{"compound": "Mg5Zr", "space_group": "C2/m", "method": "r2SCAN meta-GGA", "free-carrier plasma energy without interband screening [eV]": 4.23, "lowest of the three principal unscreened plasma energies [eV]": 3.44, "lowest volume plasmon energy Ep [eV]": 12.39, "plasmonic FOM (−Re ε/Im ε) at 633 nm": 0.45, "solar absorptance at zero transmittance [%]": 31, "luminous transmittance T_lum for a 10 nm thin film [%]": 18}
{"compound": "La2RuPt3Al4 intermetallic", "space_group": "P-4m2", "method": "r2SCAN meta-GGA", "free-carrier plasma energy without interband screening [eV]": 3.75, "lowest of the three principal unscreened plasma energies [eV]": 2.95, "lowest volume plasmon energy Ep [eV]": 14.15, "plasmonic FOM (−Re ε/Im ε) at 633 nm": 0.20, "solar absorptance at zero transmittance [%]": 41, "luminous transmittance T_lum for a 10 nm thin film [%]": 26}
{"compound": "La2PSe", "space_group": "Pmmn", "method": "r2SCAN+rVV10", "free-carrier plasma energy without interband screening [eV]": 3.92, "lowest of the three principal unscreened plasma energies [eV]": 3.17, "lowest volume plasmon energy Ep [eV]": 1.50, "onset of interband transitions [eV]": 2.04, "spectral width of the transmission window above the plasmon [eV]": 0.54, "solar absorptance at zero transmittance [%]": 58}
{"compound": "Sr2Cu3AgSb4 (strontium copper silver antimonide)", "space_group": "P-4m2", "method": "r2SCAN meta-GGA", "free-carrier plasma energy without interband screening [eV]": 4.39, "lowest of the three principal unscreened plasma energies [eV]": 2.37, "lowest volume plasmon energy Ep [eV]": 13.11, "solar absorptance at zero transmittance [%]": 50, "luminous transmittance T_lum for a 10 nm thin film [%]": 33, "width of the energy range where the principal components of Re ε differ in sign [eV]": 0.59}
{"compound": "CaAu4Cd2", "space_group": "I4/mmm", "method": "r2SCAN meta-GGA", "free-carrier plasma energy without interband screening [eV]": 5.64, "lowest of the three principal unscreened plasma energies [eV]": 5.40, "plasmonic FOM (−Re ε/Im ε) at 633 nm": 0.63, "solar absorptance at zero transmittance [%]": 30, "luminous transmittance T_lum for a 10 nm thin film [%]": 23, "width of the energy range where the principal components of Re ε differ in sign [eV]": 0.00}
{"compound": "Nb11W intermetallic", "space_group": "Immm", "method": "r2SCAN meta-GGA", "free-carrier plasma energy without interband screening [eV]": 6.77, "lowest of the three principal unscreened plasma energies [eV]": 6.72, "lowest volume plasmon energy Ep [eV]": 10.57, "plasmonic FOM (−Re ε/Im ε) at 633 nm": 0.16, "solar absorptance at zero transmittance [%]": 31, "luminous transmittance T_lum for a 10 nm thin film [%]": 21}
{"compound": "La2Pd4AlSn3 intermetallic", "space_group": "P-4m2", "method": "r2SCAN meta-GGA", "free-carrier plasma energy without interband screening [eV]": 4.31, "lowest of the three principal unscreened plasma energies [eV]": 3.45, "lowest volume plasmon energy Ep [eV]": 12.56, "plasmonic FOM (−Re ε/Im ε) at 633 nm": 0.23, "solar absorptance at zero transmittance [%]": 41, "luminous transmittance T_lum for a 10 nm thin film [%]": 38}
{"compound": "ScMg5Pd6 intermetallic", "space_group": "P2/m", "method": "r2SCAN meta-GGA", "free-carrier plasma energy without interband screening [eV]": 5.83, "lowest of the three principal unscreened plasma energies [eV]": 5.05, "plasmonic FOM (−Re ε/Im ε) at 633 nm": 0.81, "solar absorptance at zero transmittance [%]": 29, "luminous transmittance T_lum for a 10 nm thin film [%]": 37, "width of the energy range where the principal components of Re ε differ in sign [eV]": 0.00}
{"compound": "Zr4AsN3", "space_group": "P6_3/mmc", "method": "r2SCAN meta-GGA", "free-carrier plasma energy without interband screening [eV]": 2.95, "lowest of the three principal unscreened plasma energies [eV]": 2.79, "lowest volume plasmon energy Ep [eV]": 15.44, "plasmonic FOM (−Re ε/Im ε) at 633 nm": 0.74, "solar absorptance at zero transmittance [%]": 33, "luminous transmittance T_lum for a 10 nm thin film [%]": 27}
{"compound": "YbPd2As2 (ytterbium palladium arsenide)", "space_group": "I4/mmm", "method": "r2SCAN meta-GGA", "free-carrier plasma energy without interband screening [eV]": 4.39, "lowest of the three principal unscreened plasma energies [eV]": 3.96, "lowest volume plasmon energy Ep [eV]": 14.34, "plasmonic FOM (−Re ε/Im ε) at 633 nm": 0.17, "solar absorptance at zero transmittance [%]": 47, "luminous transmittance T_lum for a 10 nm thin film [%]": 39}
{"compound": "TbNiGe2 (terbium nickel germanide)", "space_group": "Cmcm", "method": "r2SCAN meta-GGA", "free-carrier plasma energy without interband screening [eV]": 4.60, "lowest of the three principal unscreened plasma energies [eV]": 3.56, "lowest volume plasmon energy Ep [eV]": 16.58, "solar absorptance at zero transmittance [%]": 45, "luminous transmittance T_lum for a 10 nm thin film [%]": 28, "width of the energy range where the principal components of Re ε differ in sign [eV]": 0.00}
{"compound": "Sr2Pd3InSn4", "space_group": "P-4m2", "method": "r2SCAN meta-GGA", "free-carrier plasma energy without interband screening [eV]": 4.71, "lowest of the three principal unscreened plasma energies [eV]": 3.69, "lowest volume plasmon energy Ep [eV]": 11.96, "plasmonic FOM (−Re ε/Im ε) at 633 nm": 0.35, "solar absorptance at zero transmittance [%]": 40, "luminous transmittance T_lum for a 10 nm thin film [%]": 37}
{"compound": "MgAgZnAl2 intermetallic", "space_group": "I4mm", "method": "r2SCAN meta-GGA", "free-carrier plasma energy without interband screening [eV]": 7.16, "lowest of the three principal unscreened plasma energies [eV]": 5.84, "lowest volume plasmon energy Ep [eV]": 12.43, "plasmonic FOM (−Re ε/Im ε) at 633 nm": 0.05, "solar absorptance at zero transmittance [%]": 26, "luminous transmittance T_lum for a 10 nm thin film [%]": 13}
{"compound": "Sc2Mg5Al", "space_group": "Amm2", "method": "r2SCAN meta-GGA", "free-carrier plasma energy without interband screening [eV]": 3.55, "lowest of the three principal unscreened plasma energies [eV]": 3.43, "lowest volume plasmon energy Ep [eV]": 12.21, "plasmonic FOM (−Re ε/Im ε) at 633 nm": 0.47, "solar absorptance at zero transmittance [%]": 37, "luminous transmittance T_lum for a 10 nm thin film [%]": 27}
{"compound": "HfAl2Ge (hafnium aluminum germanide)", "space_group": "I4/mmm", "method": "r2SCAN meta-GGA", "free-carrier plasma energy without interband screening [eV]": 5.05, "lowest of the three principal unscreened plasma energies [eV]": 4.74, "lowest volume plasmon energy Ep [eV]": 17.80, "solar absorptance at zero transmittance [%]": 41, "luminous transmittance T_lum for a 10 nm thin film [%]": 12, "width of the energy range where the principal components of Re ε differ in sign [eV]": 0.00}
{"compound": "LaAu2Ga2 intermetallic", "space_group": "P4/nmm", "method": "r2SCAN meta-GGA", "free-carrier plasma energy without interband screening [eV]": 4.94, "lowest of the three principal unscreened plasma energies [eV]": 3.92, "lowest volume plasmon energy Ep [eV]": 11.63, "plasmonic FOM (−Re ε/Im ε) at 633 nm": 0.27, "solar absorptance at zero transmittance [%]": 38, "luminous transmittance T_lum for a 10 nm thin film [%]": 28}
{"compound": "Fe9Rh7 intermetallic", "space_group": "Pm-3m", "method": "r2SCAN meta-GGA", "free-carrier plasma energy without interband screening [eV]": 5.14, "lowest volume plasmon energy Ep [eV]": 8.64, "solar absorptance at zero transmittance [%]": 40, "luminous transmittance T_lum for a 10 nm thin film [%]": 15, "avg. Im ε_inter for λ from 800 to 2500 nm": 29}
{"compound": "ScMgIn intermetallic", "space_group": "P3m1", "method": "r2SCAN meta-GGA", "free-carrier plasma energy without interband screening [eV]": 3.22, "lowest volume plasmon energy Ep [eV]": 12.32, "solar absorptance at zero transmittance [%]": 42, "luminous transmittance T_lum for a 10 nm thin film [%]": 21, "width of the energy range where the principal components of Re ε differ in sign [eV]": 0.00, "avg. Im ε_inter for λ from 800 to 2500 nm": 39}
{"compound": "Sc5MgPt6 intermetallic", "space_group": "Immm", "method": "r2SCAN meta-GGA", "free-carrier plasma energy without interband screening [eV]": 5.95, "lowest of the three principal unscreened plasma energies [eV]": 5.53, "lowest volume plasmon energy Ep [eV]": 11.95, "plasmonic FOM (−Re ε/Im ε) at 633 nm": 1.3, "solar absorptance at zero transmittance [%]": 31, "luminous transmittance T_lum for a 10 nm thin film [%]": 55}
{"compound": "Y2Zn5Al3 intermetallic", "space_group": "P-4m2", "method": "r2SCAN meta-GGA", "free-carrier plasma energy without interband screening [eV]": 5.04, "lowest of the three principal unscreened plasma energies [eV]": 4.78, "lowest volume plasmon energy Ep [eV]": 13.53, "plasmonic FOM (−Re ε/Im ε) at 633 nm": 0.03, "solar absorptance at zero transmittance [%]": 38, "luminous transmittance T_lum for a 10 nm thin film [%]": 19}
{"compound": "SrNi5Sb2 (strontium nickel antimonide)", "space_group": "Immm", "method": "r2SCAN meta-GGA", "free-carrier plasma energy without interband screening [eV]": 3.28, "lowest of the three principal unscreened plasma energies [eV]": 2.90, "lowest volume plasmon energy Ep [eV]": 14.40, "plasmonic FOM (−Re ε/Im ε) at 633 nm": 0.50, "solar absorptance at zero transmittance [%]": 41, "luminous transmittance T_lum for a 10 nm thin film [%]": 41}
{"compound": "TaTe4", "space_group": "P4/mcc", "method": "r2SCAN+rVV10", "free-carrier plasma energy without interband screening [eV]": 2.43, "lowest of the three principal unscreened plasma energies [eV]": 2.01, "lowest volume plasmon energy Ep [eV]": 0.90, "spectral width of the transmission window above the plasmon [eV]": 0.00, "solar absorptance at zero transmittance [%]": 56, "luminous transmittance T_lum for a 10 nm thin film [%]": 26}
{"compound": "Y2AsP", "space_group": "P4/mmm", "method": "r2SCAN meta-GGA", "free-carrier plasma energy without interband screening [eV]": 1.57, "lowest of the three principal unscreened plasma energies [eV]": 1.52, "lowest volume plasmon energy Ep [eV]": 10.92, "solar absorptance at zero transmittance [%]": 63, "luminous transmittance T_lum for a 10 nm thin film [%]": 41, "width of the energy range where the principal components of Re ε differ in sign [eV]": 0.00}
{"compound": "FeAgZn2 intermetallic", "space_group": "P4/mmm", "method": "r2SCAN meta-GGA", "free-carrier plasma energy without interband screening [eV]": 5.53, "lowest of the three principal unscreened plasma energies [eV]": 4.75, "lowest volume plasmon energy Ep [eV]": 12.04, "plasmonic FOM (−Re ε/Im ε) at 633 nm": 0.29, "solar absorptance at zero transmittance [%]": 33, "luminous transmittance T_lum for a 10 nm thin film [%]": 22}